When Nb5Mn4Co (P4/mmm) is calculated with PET-OMat-S (machine-learned potential), the Voigt–Reuss–Hill shear modulus is 73.78 GPa, the modulus of elasticity (Hill average) is 196.7 GPa, the C11 is 332.9 GPa, the C12 is 119.6 GPa, the C13 is 139.1 GPa and the C33 is 307.7 GPa.

When a silicon atom occupying a nitrogen lattice site in gamma-tantalum oxynitride (Wyckoff site 4i, x = 0.05, y = 0, z = 0.86) is calculated with hybrid DFT (HSE06) (remark: further charges may be stable), the (3+/+) defect level above the top of the valence band is 2.90 eV, the (3+/+) defect level below the bottom of the conduction band is 0.48 eV, the (+/−) defect level above the top of the valence band is 3.03 eV and the (+/−) defect level below the bottom of the conduction band is 0.35 eV.

We ran r²SCAN+rVV10 on AsTe3 (R-3m) and found that its E_form is 0.1 eV/atom.

We ran DFT (r2SCAN) on CuAgLa2O2S2 (P-4m2) and found that its distance to the convex hull is 33 meV/atom, its cohesive energy is 5.49 eV/atom and its volumetric mass density is 6.32 g/cm3.

When TiCdLiNaO4 (I-4) is calculated with DFT-PBEsol (remark: without LO-TO splitting), the highest optical phonon frequency at Γ is 723 cm⁻¹.

We ran r²SCAN+rVV10 shifted to the HSE06 gap on C12H14MgN4O10 (P-1) and found that its static refractive index n(0) is 1.68, its electronic part of the relative permittivity (εel) is 2.83, its RI at 589 nm is 1.71, its long-wavelength birefringence is 0.354, its birefringence value (Δn) at λ = 589 nm is 0.392 and its Abbe number Vd is 30.

We ran DFT (r2SCAN) on ordered In0.5Ga0.5 (P2_1/m) and found that its avg. Bader charge (In) is 0.20 e and its avg. Bader charge (Ga) is -0.20 e.

When Al0.5625Ga0.4375N/In0.125Al0.875N on ZnO(0001) is calculated with HSE06 + spin-orbit coupling (remark: this method failed a lab check: barrier for holes), the VBO (Al0.5625Ga0.4375N − In0.125Al0.875N) is 0.177 eV.

We ran DFT-PBEsol on Al4HgAs4S (R3m) and found that its electron effective mass m* is 0.11 m₀.

We ran DFT-PBEsol on InScO3 (Pna2_1) and found that its mean atomic volume is 12 Å3/atom.

We ran DFT (r2SCAN) on CaScIn2 (P4/mmm) and found that its real part of the dielectric function at 633 nm is 0.88 and its optical dielectric constant (imaginary part, 633 nm) is 25.

We ran r²SCAN+rVV10 on Fr2GeP2 (Ibam) and found that its distance to the convex hull is 0.0 meV/atom, its volumetric mass density is 5.50 g/cm3 and its SOC-corrected formation energy is -0.483 eV/atom.

We ran DFT (r2SCAN) on ZrCu2TeS2 (C2/m) and found that its E_form is -0.9 eV/atom.

When alpha-HoSF is calculated with DFT (r2SCAN), the in-plane (ab) hole effective mass is 0.45 m₀ and the hole effective mass along [001] is 8.1 m₀.

When WYN3(0 1 0) (Ama2) (thickness t = 21.7 Å) is calculated with optPBE-vdW, the calculated energy band gap is 1.4 eV.

When Ga4InAg3La2 (P-4m2) is calculated with DFT (r2SCAN), the shear modulus μ is 36.3 GPa, the E is 94.4 GPa, the Poisson's ratio σ is 0.30, the volumetric mass density is 7.64 g/cm3, the bulk modulus of elasticity is 79.3 GPa and the A^U is 0.41.

When the cubic Fe(110)/tetragonal BaNb4O6(001) interface, fit 2 is calculated with r²SCAN+rVV10, the work of separation (WoS) is 2.09 J m-2, the minimum interfacial distance is 2.08 angstrom and the contact potential difference (CPD) is 1.83 eV.

When the (001) surface of VTe2 (C2/m) (ending in Te over V) is calculated with r²SCAN+rVV10, the energy per unit area to cleave the crystal is 24.8 meV/Å^2 and the tensile surface stress τ averaged over in-plane directions is 0.8 N/m.

When Bi4AuPd5 (I4) is calculated with DFT (r2SCAN), the mean atomic volume is 21 Å3/atom.

We ran r²SCAN+U+rVV10 on Co3TeO8 (C2/c) and found that its calculated smallest valence-to-conduction band separation at the same k-point is 1.06 eV and its calculated E_gap with SO coupling is 1.02 eV.

When Cs3In2As3 (C2/m) (temperature: 300) is calculated with hybrid DFT (HSE06), the largest principal value of the lattice thermal conductivity tensor at 300 K (HSE06, phonon BTE) is 0.44 W/m·K, the average lattice thermal conductivity without isotope scattering at 300 K from the Boltzmann transport equation using HSE06 is 0.27 W/m·K, the relative contribution of four-phonon processes to the scattering of heat-carrying modes at 300 K, from the Boltzmann transport equation with HSE06 is 17.0 %, the κ-weighted median phonon MFP (HSE06, BTE, 300 K) is 2.6 nm, the 300 K lattice thermal conductivity (LTC) along a from the Peierls–Boltzmann equation using HSE06 is 0.16 W/m·K and the b-axis lattice thermal conductivity at 300 K (HSE06, phonon BTE) is 0.44 W/m·K.

When InSrBaSbO6 (F-43m) is calculated with DFT (r2SCAN), the Ba 5p orbital occupancy per atom is 5.9, the centre of gravity of the occupied Ba 5p states with respect to the top of the valence band is -10.23 eV, the In 5s orbital occupancy per atom is 0.5, the centre of gravity of the occupied In 5s states with respect to the top of the valence band is -5.73 eV, the In 5p orbital occupancy per atom is 0.8 and the centre of gravity of the occupied In 5p states with respect to the top of the valence band is -3.61 eV.

When defect chalcopyrite zinc gallium selenide is calculated with hybrid DFT (HSE06), the calculated smallest valence-to-conduction band separation at the same k-point is 2.57 eV. In experiments on it, the band gap is 2.2 eV (defect chalcopyrite, 298 K, approximate).

When SnAu8Pd2 (C2/m) is calculated with DFT (r2SCAN), the ρλ along the worst axis is 12.6 ×10⁻¹⁶ Ω m².